Calculated properties

indium(101) coating on molybdenum monocarbide (10−10) (tungsten carbide structure) by r2SCAN+rVV10 → work of separation (WoS) 2.08 J m⁻², adhesion work (no more than twice the surface energy of the metal) 1.03 J m⁻², Young contact angle θ_Y 0 deg, interface spacing 2.14 Å
ruthenium(0001) coating on N-terminated ditantalum nitride (0001) (ε-Fe2N structure) by r2SCAN+rVV10 (remark: this method failed its lab check) → work of separation (WoS) 2.99 J m⁻², adhesion work (no more than twice the surface energy of the metal) 2.99 J m⁻², Young contact angle θ_Y 94 deg
cubic niobium-tin(100)/cubic yttrium nitride (100) interface by r2SCAN+rVV10 (remark: this method failed a lab check: work of separation) → work of interfacial separation 1.91 J m⁻²
Fm-3m PbSe(111) on R-3m GeSb2Te4(0001) by r2SCAN+rVV10 → work of interfacial separation 0.354 J m⁻², closest atomic contact across the interface 3.46 Å, interface dipole -0.217 eV
Fd-3m TiW(110) [bcc (110)] on Fm-3m CdF2(110), fit 3 by r2SCAN+rVV10 (remark: this method failed a lab check: work of separation) → work of interfacial separation 2.69 J m⁻²
P2/c InTaO4(010) on Cmcm Ca3VN3(100) by r2SCAN+rVV10 → work of interfacial separation 1.56 J m⁻², closest atomic contact across the interface 2.17 Å, interface dipole 2.56 eV
hexagonal Mo2GaC(10-10)/tetragonal tin(100) interface by r2SCAN+rVV10 → work of interfacial separation 1.40 J m⁻², closest atomic contact across the interface 2.46 Å, contact potential difference Φ(Mo2GaC) − Φ(Sn) 0.30 eV
defect chalcopyrite zinc indium selenide (100)/cubic barium stannate (100) interface by r2SCAN+rVV10 → work of interfacial separation 0.304 J m⁻², closest atomic contact across the interface 2.84 Å, interface dipole -0.610 eV